* tetragonal ordered GaSb0.5P0.5 in P-4m2, tetragonal: r2SCAN+rVV10 conduction-band density-of-states effective mass 0.11 m_e, Nc at 300 K 9.3e+17 per cm³, energy offset of the second conduction band from the first 0.58 eV, valence-band hole effective mass 0.26 m_e, hole density-of-states effective mass 0.70 m_e, Nv at 300 K 1.5e+19 per cm³
* rhombohedral NiAl2GeO6 in R3, rhombohedral: r2SCAN+U conduction-band density-of-states effective mass 13 m_e, Nc at 300 K 1.1e+21 per cm³, energy separation to the next conduction band of the same spin 0.02 eV, valence-band hole effective mass 6.8 m_e, hole density-of-states effective mass 9.2 m_e, Nv at 300 K 7e+20 per cm³